DFT results

Q: What does r2SCAN+rVV10 with HSE06 band edges give for the Va(C) defect in triclinic C20H14N2O8 (space group #2) (Wyckoff 2i, x = 0.1, y = 0.98, z = 0.46, at equilibrium with the decomposition phases) (remark: further charges may be stable)?
A: The E_form at the VBM (q = 0) is 0.45 eV.

Task: estimate the DFT-r2SCAN result for A15 Ta3Ge (space group #223).
Answer: formation enthalpy -0.2 eV per atom

Q: What does r2SCAN + SOC give for conduction electrons in triclinic La3BO3S3 (space group #2)?
A: The max. power factor/τ (T = 300 K) is 5.1 ×10¹⁰ W/(m K² s), the max. power factor/τ (T = 600 K) is 9.8 ×10¹⁰ W/(m K² s) and the max. power factor/τ (T = 900 K) is 14 ×10¹⁰ W/(m K² s).

Task: estimate the r2SCAN + SOC result for hole transport in orthorhombic Sc2BaS4 (space group #62).
Answer: max. power factor/τ (T = 300 K) 5.5 ×10¹⁰ W/(m K² s), max. power factor/τ (T = 600 K) 16 ×10¹⁰ W/(m K² s) and max. power factor/τ (T = 900 K) 27 ×10¹⁰ W/(m K² s)

Q: What does HISS give for tetragonal Cr2V5Ti (space group #139)?
A: The mean density of states in a window of roughly ±0.4 eV centred on E_F is 1.054 states/eV per atom.

Q: What does r2SCAN+rVV10 and r2SCAN give for orthorhombic La3PSe6 (space group #36)?
A: The maximum squared thickness-shear coupling factor is 0.7 %, the largest effective e_31 of a substrate-clamped film is 0.17 C m⁻² and the highest figure of merit for piezoelectric energy harvesting is 0.27 GPa.

Task: estimate the DFT-r2SCAN result for monoclinic Cr2Ho2C3 (space group #12).
Answer: ρ × λ (worst axis) 53.2 ×10⁻¹⁶ Ω m²

Q: What does DFT-r2SCAN give for CsUNpO6 (space group Imma)?
A: The m_e* along b is 8.9 m₀.

Task: estimate the DFT-r2SCAN result for face-centered cubic nickel.
Answer: wavelength at the reflectance minimum 580 nm and R at the reflectance dip 67 %

Task: estimate the DFT-r2SCAN result for Mg3Al2N4 (space group C2/c).
Answer: root-mean-square displacement of nitrogen atoms along a at 298 K 0.072 angstrom, r.m.s. amplitude of vibration of nitrogen parallel to the b axis at 298 K 0.063 angstrom and rms thermal displacement of N atoms parallel to c at 298 K 0.067 angstrom

Task: estimate the DFT-r2SCAN result for tetragonal Ni4TbAs2 (space group #136).
Answer: d_NN(Ni–As) 2.38 angstrom and d_NN(Tb–As) 2.87 angstrom

Task: estimate the r2SCAN with HSE06 band edges result for antisite Bi on the Ir sublattice in BiGaIr2S6 (space group P21/m, no. 11) (on the 2e position, fractional coordinates 0.46, 0.25, 0.35) (remark: further charges may be stable).
Answer: emission linewidth at 300 K for electron capture by the +1 charge state 0.22 eV

Q: What does DFT-r2SCAN give for BaCa2Pt2 (space group I4/mmm)?
A: The DOS at E_F with SOC is 0.53 per eV per atom.

Task: estimate the DFT-r2SCAN result for MoPt2Ge2Si (space group Pmc21).
Answer: formation enthalpy -0.5 eV per atom

Q: What does DFT-r2SCAN give for rhombohedral Sc2SeS (space group #166)?
A: The cell volume per atom is 19 Å³ per atom.

Task: estimate the DFT-r2SCAN result for monoclinic SrGeV2O8 (space group #15).
Answer: Ge quadrupolar coupling constant C_Q (absolute value) 11.8 MHz, frequency of the uppermost Ge NQR line 1.96 MHz, electric field gradient (EFG) V_zz at vanadium nuclei 1.48 ×10²¹ V/m², (V_xx − V_yy)/V_zz at the V site 0.71, V quadrupolar coupling constant C_Q (absolute value) 1.86 MHz and frequency of the uppermost V NQR line 0.378 MHz

Task: estimate the DFT-HSE06 result for tetragonal Ga2Ir2Gd (space group #139).
Answer: bulk elastic modulus 143 GPa

Task: estimate the DFT-r2SCAN result for orthorhombic Zn5Pt6Ni (space group #71) (remark: metallic, and in good metals electrons carry most of the heat).
Answer: Pugh's ductility index (B/G) 2.77, longitudinal wave velocity 4.37 km s⁻¹, sound velocity v_T (shear mode) 2.16 km s⁻¹, average acoustic velocity 2.42 km s⁻¹, T_D 299 K and κ_L,min 0.83 W m⁻¹ K⁻¹

Q: What does DFT-HSE06 give for orthorhombic VNiFr2S4 (space group #70)?
A: The max abs(m) in Ni atomic spheres is 0.93 μ_B.

Q: What does r2SCAN+SOC give for the Sc(Y) defect in tetragonal AlPt3Y2Si4 (space group #115) (1 in every 8 substituted)?
A: The mean density of states in a window of roughly ±0.4 eV centred on E_F is 0.266 states/eV per atom.

Q: What does DFT-r2SCAN give for rhombohedral EuMgC2O6 (space group #148)?
A: The cell volume per atom is 11 Å³ per atom.

Task: estimate the DFT-r2SCAN result for trigonal ZnPd2Sr6 (space group #162).
Answer: absorption cross section per unit volume of a small sphere in water from 400 to 700 nm 55 μm²/μm³ and absorption cross section per unit volume of a small sphere in water from 700 to 1350 nm 7.1 μm²/μm³

Q: What does r2SCAN+rVV10 give for tetragonal SnHgAg2Te4 (space group #111)?
A: The bulk elastic modulus is 44 GPa.

Q: What does DFT-r2SCAN give for CsAs3O8 (space group C2/c)?
A: The vib. free energy (50 K) is 77 meV atom⁻¹, the vib. free energy (100 K) is 75 meV atom⁻¹, the vib. free energy (200 K) is 65 meV atom⁻¹, the vib. free energy (298 K) is 49 meV atom⁻¹, the vib. free energy (600 K) is -35 meV atom⁻¹ and the vib. free energy (1000 K) is -199 meV atom⁻¹.